Simulation summary

tungsten diselenide in P6₃mc, No. 186 / HSE06 + spin-orbit coupling / undoped Seebeck coefficient with scattering by density of states (900 K): 341 μV/K
Al₂AuCuO₄ in P-6m2, No. 187 / r²SCAN + spin-orbit coupling (remark: The undoped crystal's own electrons and holes change the coefficient by 10 μV/K or more up to 10¹⁸ per cm³ at 900 K, and the second set's often at heavier doping and lower temperature too. Those values hang on the gap, and on giving electrons and holes the same relaxation time. r2SCAN usually makes a gap too narrow. HSE06 gives these bands a gap of 2.11 eV) / undoped Seebeck coefficient with scattering by density of states (900 K): -565 μV/K
AgAlGeTe4 in I-4 / HSE06 + spin-orbit coupling / undoped Seebeck coefficient with scattering by density of states (600 K): -12 μV/K / undoped Seebeck coefficient with scattering by density of states (900 K): -151 μV/K